Computed values

Task: estimate the DFT-LDA result for monoclinic PdWS2Se2 [P2/m].
Answer: unit cell volume (6 atoms) 112.4 Å³

Task: estimate the PET-MAD-S 1.6 (machine-learned potential) result for tetragonal HfTiGe2Se8 [I-4].
Answer: unit cell volume (24 atoms) 532.8 Å³

Q: What does r2SCAN meta-GGA give for MgPtGe [F-43m]?
A: The unit cell volume (12 atoms) is 220.3 Å³.

Q: What does r2SCAN meta-GGA give for monoclinic Zr6B2CS3 [C2/m]?
A: The unit cell volume is 388.5 Å³, the number of atoms in the cell is 24 and the volume per atom is 16.19 Å³.

Q: What does r2SCAN meta-GGA give for Fe2Ga [P4/mmm]?
A: The unit cell volume (Z = 4) is 149.4 Å³.

Q: What does DFT (PBEsol) give for diamond cubic Sn?
A: The unit cell volume (8 atoms) is 279.8 Å³.

Q: What does r2SCAN meta-GGA give for trigonal La3CdHg2 [P-3m1]?
A: The unit cell volume is 178.9 Å³ and the number of formula units Z is 1.

Task: estimate the DFT (PBEsol) result for B2 MgLi [Pm-3m].
Answer: unit cell volume (2 atoms) 39.62 Å³

Q: What does r2SCAN+rVV10 give for rucklidgeite (PbBi2Te4) [R-3m]?
A: The unit cell volume (hexagonal axes) is 729.8 Å³ and the number of formula units Z is 3.

Q: What does DFT (PBEsol) give for HfCuSn [P63/mmc]?
A: The unit cell volume is 106.5 Å³ and the number of formula units Z is 2.

Q: What does PET-MAD-S 1.6+D3(BJ) (machine-learned potential) give for tetragonal Rb2AgCl7 [I4/mmm]?
A: The unit cell volume is 587.7 Å³ and the number of formula units Z is 2.

Task: estimate the r2SCAN+rVV10 result for Na2CuBe3P3 [P63mc].
Answer: unit cell volume (18 atoms) 283.1 Å³ and volume per atom 15.73 Å³

Task: estimate the r2SCAN meta-GGA result for hexagonal ZrO.
Answer: unit cell volume 77.21 Å³, number of formula units Z 3 and volume per atom 12.87 Å³

Task: estimate the HSE06 hybrid DFT result for orthorhombic CsHoZnTe3 [Cmcm].
Answer: unit cell volume 886.3 Å³, number of formula units Z 4 and volume per atom 36.93 Å³

Q: What does DFT (PBEsol) give for ZnCd3TeSe3 [R3m]?
A: The unit cell volume (hexagonal axes) is 665.8 Å³ and the number of formula units Z is 3.

Q: What does EAM (force field) give for orthorhombic Pd4Ag5 [Immm]?
A: The unit cell volume (18 atoms) is 285.5 Å³ and the volume per atom is 15.86 Å³.

Task: estimate the r2SCAN meta-GGA result for tetragonal Hf2TaGe2 [P4/mbm].
Answer: unit cell volume (10 atoms) 178.6 Å³

Q: What does r2SCAN meta-GGA give for L12 LaSn3?
A: The unit cell volume (Z = 1) is 110.7 Å³ and the volume per atom is 27.67 Å³.

Task: estimate the r2SCAN+rVV10 result for Li2BeSiO4 [C2221].
Answer: unit cell volume 286.4 Å³, number of formula units Z 4 and volume per atom 8.950 Å³

Q: What does HSE06 hybrid DFT give for Mg2RhAl [P63/mmc]?
A: The unit cell volume (Z = 2) is 139.5 Å³.

Q: What does DFT (PBEsol) give for orthorhombic CuAg [Pmmn]?
A: The unit cell volume is 56.75 Å³ and the number of atoms in the cell is 4.

Task: estimate the r2SCAN meta-GGA result for monoclinic Pt5Se8 [C2/m].
Answer: unit cell volume (Z = 2) 569.7 Å³

Task: estimate the rev-vdW-DF2 result for orthorhombic PdCuAuIn [Pmmm].
Answer: unit cell volume (4 atoms) 64.64 Å³ and volume per atom 16.16 Å³

Task: estimate the r2SCAN meta-GGA result for tetragonal RaCe2MnS5 [I4/mcm].
Answer: unit cell volume 885.2 Å³, number of atoms in the cell 36 and volume per atom 24.59 Å³

Task: estimate the GFN1-xTB (tight binding) result for trigonal MoSSe [P-3m1] (remark: doubtful: it relaxed to a cell whose proportions differ from the given one's by over 8%).
Answer: unit cell volume 114.0 Å³ and number of formula units Z 2

Task: estimate the r2SCAN meta-GGA result for BaVOF5 [Pbcm].
Answer: unit cell volume (Z = 4) 478.7 Å³

Task: estimate the r2SCAN meta-GGA result for ZrTe [P-6m2].
Answer: unit cell volume (2 atoms) 48.53 Å³

Task: estimate the MACE-MPA-0 (machine-learned potential) result for rhombohedral CdHgTe2 [R3m].
Answer: unit cell volume (hexagonal axes) 886.5 Å³, number of formula units Z 6 and volume per atom 36.94 Å³

Q: What does DFT (PBEsol) give for triclinic ordered Zn0.75Cd0.25Sb2 [P1]?
A: The unit cell volume (12 atoms) is 379.0 Å³ and the volume per atom is 31.59 Å³.

Q: What does HSE06 hybrid DFT give for tetragonal Nb3Ni2 [I4/mmm]?
A: The unit cell volume is 147.1 Å³ and the number of formula units Z is 2.

Task: estimate the SevenNet-l3i5+D3(BJ) (machine-learned potential) result for hexagonal AlB5As6 [P-6m2].
Answer: unit cell volume 224.5 Å³, number of atoms in the cell 12 and volume per atom 18.71 Å³

Task: estimate the r2SCAN meta-GGA result for orthorhombic ThCo2B6 [Immm].
Answer: unit cell volume (Z = 2) 165.1 Å³ and volume per atom 9.170 Å³